DFT results

Task: estimate the EV93 result for Au2CdSiSeTe3 in P1 (remark: doubtful).
Answer: hole mass (harmonic mean over directions) 0.831 m_e

Q: What does r2SCAN+rVV10 give for P6/mmm LaGa2(10-11) on P6422 TaSi2(0001)?
A: The work of separation is 2.47 J/m², the shortest distance across is 2.46 Å and the contact potential is -0.58 eV.

Task: estimate the HSE06 + SOC result for the AlAs$_{0.375}$P$_{0.625}$/AlAs$_{0.25}$P$_{0.75}$ heterojunction on GaP(001).
Answer: electron barrier from the first layer into the second -0.0304 eV, hole barrier from the first layer into the second 0.101 eV, computed first layer's gap 1.90 eV and computed second layer's gap 1.98 eV

Task: estimate the r2SCAN+U result for CsBaPuO4 in I4mm.
Answer: computed band gap 1.52 eV